{"formula": "Li5 Sn2", "sg": "R-3m", "xc": "DFT-r2SCAN", "percent change of axes for 1 percent of volume (a)": 0.35, "percent change of axes for 1 percent of volume (c)": 0.29}
{"formula": "TaN", "sg": "P-62m", "xc": "DFT-r2SCAN", "percent change of axes for 1 percent of volume (a)": 0.35, "percent change of axes for 1 percent of volume (c)": 0.30}
{"formula": "Nb2RuB2", "sg": "P4/mnc", "xc": "DFT-r2SCAN", "percent change of axes for 1 percent of volume (a)": 0.33, "percent change of axes for 1 percent of volume (c)": 0.35}
{"formula": "beta-NiC2O4", "xc": "r2SCAN+U", "percent change of axes for 1 percent of volume (a)": 0.06, "percent change of axes for 1 percent of volume (b)": 0.62, "percent change of axes for 1 percent of volume (c)": 0.30}
{"formula": "Ge2 Nb1", "sg": "P6222", "xc": "DFT-r2SCAN", "percent change of axes for 1 percent of volume (a)": 0.38, "percent change of axes for 1 percent of volume (c)": 0.25}
{"formula": "infinite-layer SrCuO2", "sg": "P4/mmm", "xc": "DFT-r2SCAN", "percent change of axes for 1 percent of volume (a)": 0.24, "percent change of axes for 1 percent of volume (c)": 0.53}
{"formula": "marcasite-type FeP2", "sg": "Pnnm", "xc": "DFT-r2SCAN", "percent change of axes for 1 percent of volume (a)": 0.23, "percent change of axes for 1 percent of volume (b)": 0.31, "percent change of axes for 1 percent of volume (c)": 0.46}
{"formula": "Er1 Ge2 Ru2", "sg": "I4/mmm", "xc": "DFT-r2SCAN", "percent change of axes for 1 percent of volume (a)": 0.32, "percent change of axes for 1 percent of volume (c)": 0.37}
{"formula": "Ni2 P4 Zr9", "sg": "P4/mbm", "xc": "DFT-r2SCAN", "percent change of axes for 1 percent of volume (a)": 0.33, "percent change of axes for 1 percent of volume (c)": 0.35}
{"formula": "hexagonal FeInO3", "sg": "P63/mmc", "xc": "r2SCAN+U", "percent change of axes for 1 percent of volume (a)": 0.30, "percent change of axes for 1 percent of volume (c)": 0.39}
{"formula": "Hg1 Mg1 S2", "sg": "P3m1", "xc": "DFT-r2SCAN", "percent change of axes for 1 percent of volume (a)": 0.34, "percent change of axes for 1 percent of volume (c)": 0.31}